Calculated properties

r2SCAN meta-GGA gives TaNbMn2 (P4/mmm) an unscreened plasma frequency of 4.9 eV, a root-mean-square Fermi velocity of 0.71 ×10⁶ m/s, a ħω_ln of 25 meV, a λ-weighted rms phonon frequency √⟨ω²⟩ of 29 meV, a product λ⟨ω²⟩ of electron-phonon coupling strength and mean-square phonon energy of 110 meV² and a λ-weighted median phonon energy of 30 meV.
r2SCAN meta-GGA gives AgMn4Se8 (silver manganese selenide) (F-43m, No. 216) a formation energy per atom of -0.62 eV atom⁻¹.
r²SCAN + SOC gives Fr3MoCl6 (francium molybdenum chloride) (P-31c, No. 163) a magnetocrystalline anisotropy energy per unit volume of 0.044 MJ/m³, a magnetic anisotropy energy (MAE) of 0.11 meV per magnetic atom and a total spin magnetisation (μ₀M_spin) of 0.09 T.
r²SCAN+rVV10 gives melt-quenched amorphous Zn–Si–Sn–O (23.5 at.% Zn, 9.1 at.% Si, 8.6 at.% Sn and 58.8 at.% O) (remark: a learned potential made the glass) a ⟨Z*⟩ of O of -1.93 e, a ⟨Z*⟩ of Si of 3.27 e, a ⟨Z*⟩ of Sn of 3.86 e and a ⟨Z*⟩ of Zn of 2.15 e.